Simulation summary

1. MgZrIrPt [I-4m2]: DFT (r2SCAN) distance to the convex hull 30 meV per atom, E_coh per atom 5.97 eV/atom, total DOS at the Fermi energy 0.25 per eV per atom, Sommerfeld parameter γ from the bare DOS at E_F 2.40 mJ/(mol K²), crystallographic density D_x 12.54 g/cm3, ΔE_f with SOC -0.898 eV/atom
2. GdIrCu [Imma, no. 74]: DFT (r2SCAN) distance to the convex hull 0.0 meV per atom, E_coh per atom 5.57 eV/atom, total DOS at the Fermi energy 0.47 per eV per atom, Sommerfeld parameter γ from the bare DOS at E_F 3.33 mJ/(mol K²), crystallographic density D_x 13.3 g/cm3, ΔE_f with SOC -0.561 eV/atom
3. SrNiP2 [Cmcm, no. 63]: DFT (r2SCAN) distance to the convex hull 55 meV per atom, E_coh per atom 4.16 eV/atom, total DOS at the Fermi energy 0.33 per eV per atom, Sommerfeld parameter γ from the bare DOS at E_F 3.16 mJ/(mol K²), crystallographic density D_x 4.93 g/cm3
4. Ca3PtSn3 [C2/m, no. 12]: DFT (r2SCAN) distance to the convex hull 0.0 meV per atom, E_coh per atom 3.96 eV/atom, total DOS at the Fermi energy 0.29 per eV per atom, Sommerfeld parameter γ from the bare DOS at E_F 4.76 mJ/(mol K²), crystallographic density D_x 5.93 g/cm3, ΔE_f with SOC -0.849 eV/atom